Computed values

Mg2NbBO6 in Pnma | r²SCAN | average Bader volume of Mg 4.6 Å³ | average Bader volume of Nb 9.3 Å³ | average Bader volume of B 1.2 Å³ | average Bader volume of O 13.2 Å³